Calculations on ScRuSn (I4/mmm) with r2SCAN yield a unit cell volume (Z = 4) of 244.3 Å³.
Calculations on V2AgGa (P21/m) with vdW-DF2 yield a unit cell volume (8 atoms) of 132.4 Å³ and a volume per atom of 16.55 Å³.
With rVV10, we obtain for Sr2Bi2Te5 (P-3m1) a unit cell volume (Z = 1) of 343.8 Å³.
Calculations on MoPbS4 (Cmmm) with r2SCAN yield a unit cell volume of 280.1 Å³, a number of atoms in the cell of 12 and a volume per atom of 23.34 Å³.
With r2SCAN+U, we obtain for CuTi2O5 (C2/c) a unit cell volume of 339.8 Å³ and a number of formula units Z of 4.
Calculations on scheelite-type CaMoO4 (I41/a) with MS2 yield a unit cell volume of 311.0 Å³ and a number of formula units Z of 4.
With PET-OMat-S (machine-learned potential), we obtain for Sc6In2CN (Fm-3m) a unit cell volume (Z = 4) of 735.1 Å³ and a volume per atom of 18.38 Å³.
Calculations on Y3Ni3Cd2N2 (R-3m) with PET-OMat-S (machine-learned potential) yield a unit cell volume (hexagonal axes) of 1015 Å³ and a number of atoms in the cell of 60.